First-principles data

[r2SCAN+U] AcFeO6Tc [No. 149]: spacing between the uppermost valence band and the next one of like spin = 0.92 eV
[r2SCAN+rVV10] AgBr6RbTl [No. 5]: spacing between the uppermost valence band and the next one of like spin = 0.35 eV
[r2SCAN+U+rVV10] Br5K2MnNa [No. 36]: spacing between the uppermost valence band and the next one of like spin = 0.00 eV
[DFT (r2SCAN)] Mg2CoN2 [C2/m]: spacing between the uppermost valence band and the next one of like spin = 0.00 eV
[r2SCAN+U] Cl4CoLi2 [No. 10]: spacing between the uppermost valence band and the next one of like spin = 0.05 eV
[DFT (r2SCAN)] BiNpO8Y2 [No. 65]: spacing between the uppermost valence band and the next one of like spin = 0.14 eV
[r2SCAN+U] CrO8P2Sb [No. 11]: spacing between the uppermost valence band and the next one of like spin = 0.00 eV
[r2SCAN+rVV10] BrCl5Cs2Tc [No. 107]: spacing between the uppermost valence band and the next one of like spin = 0.00 eV